First-principles data

| crystal | space group | case | functional | theoretical band-gap energy [eV] | observed |
|---|---|---|---|---|---|
| HfZrSn | P4/nmm | - | AM05 | 0.0 | - |
| orthorhombic Ti3NbN2 | Imma, orthorhombic | - | HSE | 0.0 | - |
| Pt3Au | Pm-3m | - | vdW-DF-cx | 0.0 | - |
| TaMoSe2S2 | P-6m2 | - | r²SCAN+rVV10 | 0.0 | - |
| rhombohedral Sc2Se3 | R-3c, rhombohedral | - | HSE | 2.0 | Sc2Se3 (Fddd): band gap 2.13 eV |
| monoclinic LiGa(BO3)(OH)·H2O | Cc, monoclinic | - | HSE | 6.4 | - |
| Sr3CaPa2P6 | C2/m | - | HSE | 1.5 | - |
| orthorhombic LiGaGeO4 | Imma, orthorhombic | - | HSE | 5.4 | - |
| trigonal SrIrGaO6 | P312, trigonal | - | DFT-LDA | 0.0 | - |
| Ga7NSb6 | I-4m2 | on the lattice of Ga7NAs6 | GGA-PBEsol | 0.0 | - |
| orthorhombic MoSn2 | Fddd, orthorhombic | - | GGA-PBEsol | 0.0 | - |
| monoclinic P2SeS2O2 | C2/c, monoclinic | - | HSE06+D3(BJ) | 0.0 | - |
| Mo2SiGe3 | Cm | - | HSE | 0.0 | - |
| orthorhombic Na2CuAs | Cmcm, orthorhombic | - | r²SCAN | 0.9 | - |
| orthorhombic MoInO4 | Cmmm, orthorhombic | - | GGA-PBEsol | 0.0 | - |
| trigonal K6HgO2 | P-31m, trigonal | - | HSE | 0.0 | - |